luzonite-type In0.25Ga0.75P, mobile holes (h⁺)
functional: PBEsol on HSE06 bands with spin–orbit coupling
all-valley density-of-states mass m_DOS at 300 K: 0.94 m0
effective DOS at 300 K: 2.3 ×10¹⁹ per cm³
calculated Seebeck coefficient S at 300 K and 1 × 10¹⁸ cm⁻³: 440 uV/K
calculated maximum power factor S²σ at T = 300 K: 23 μW/(cm K²)
electronic part of the relative permittivity (ε_el): 9.20
total dielectric constant (electronic + ionic): 11.5

cristobalite-like GeSe2 [#122], mobile holes (h⁺)
functional: PBEsol on HSE06 bands with spin–orbit coupling
all-valley density-of-states mass m_DOS at 300 K: 0.75 m0
effective DOS at 300 K: 1.6 ×10¹⁹ per cm³
calculated Seebeck coefficient S at 300 K and 1 × 10¹⁸ cm⁻³: 410 uV/K
calculated maximum power factor S²σ at T = 300 K: 4.3 μW/(cm K²)
electronic part of the relative permittivity (ε_el): 6.80
total dielectric constant (electronic + ionic): 10.7